Calculations on a-Al2O3 with a W3Pd metal gate with r²SCAN (remark: a learned potential made the glass) yield a Φm,vac (separated metal slab) of 4.319 eV and a W_sep (unrelaxed) of 1.795 J/m2.